PBE gives RhCo2 [P-3m1] a cell volume of 36.75 Å³, a number of atoms in the cell of 3 and a volume per atom of 12.25 Å³.